Sc₂Co₂₁B₆ (scandium cobalt boride) [Fm-3m, no. 225]; r2SCAN meta-GGA; phonon entropy S_ph(50 K): 29 J/(mol K); phonon entropy S_ph(100 K): 157 J/(mol K); phonon entropy S_ph(200 K): 450 J/(mol K); phonon entropy S_ph(298 K): 679 J/(mol K); phonon entropy S_ph(600 K): 1143 J/(mol K); phonon entropy S_ph(1000 K): 1502 J/(mol K)